Simulation summary

Within PET-MAD-S 1.6 (machine-learned potential), Rb2CaCl4 [I4/mmm] is found to have a unit cell volume (14 atoms) of 469.1 Å³.

Within rev-vdW-DF2, GeO2Pb [Cm] is found to have a conventional cell volume (Z = 4) of 280.4 Å³ and a volume per atom of 17.52 Å³.

Rh5Ti3 [P4/mmm] was studied in BEEF-vdW, where its unit cell volume equals 120.6 Å³ and its number of formula units Z equals 1.

Bi2SSeTe [C2/m] was studied in r²SCAN+D3(BJ), where its cell volume (20 atoms) equals 603.7 Å³.

AgAlTe2 [P3m1] was studied in SevenNet-0 (machine-learned potential), where its cell volume equals 128.4 Å³ and its number of formula units Z equals 1.

Within DFT-PBEsol, Sr2TaPt4Si3 [P-4m2] is found to have a unit cell volume of 186.4 Å³ and a number of atoms in the cell of 10.

Within r²SCAN+U, CaO7Ti3 [Pnma] is found to have a cell volume of 583.4 Å³ and a number of atoms in the cell of 44.

Within DFT-PBEsol, CaAu2Ag2 [I4/mmm] is found to have a conventional cell volume of 206.5 Å³ and a number of atoms in the cell of 10.

Within optB88-vdW, Al2AuNb [P4/mmm] is found to have a cell volume V (Z = 1) of 65.47 Å³ and a volume per atom of 16.37 Å³.

Ag2HgSe4Sn [I-42m] was studied in r²SCAN+rVV10, where its volume of the conventional unit cell (16 atoms) equals 442.7 Å³.

Within r²SCAN+rVV10, Mo3S2Se6W [P3m1] is found to have a volume of the conventional unit cell of 240.5 Å³, a number of formula units Z of 1 and a volume per atom of 20.04 Å³.

Ag2AlInSe4 [I-4] was studied in DFT-r2SCAN, where its cell volume equals 420.8 Å³ and its number of formula units Z equals 2.

Within DFT (LDA), BiGeS4Sb [I-4m2] is found to have a unit-cell volume (14 atoms) of 321.1 Å³.

Al2HfO5 [C2/c] was studied in SevenNet-0 (machine-learned potential), where its cell volume equals 332.6 Å³, its number of atoms in the cell equals 32 and its volume per atom equals 10.39 Å³.

Within MACE-MPA-0 (machine-learned potential), BiCeORu [P4/nmm] is found to have a cell volume of 155.6 Å³ and a number of atoms in the cell of 8.

AuGe2LaRh [P4/nmm] was studied in DFT-r2SCAN, where its unit cell volume (10 atoms) equals 197.8 Å³.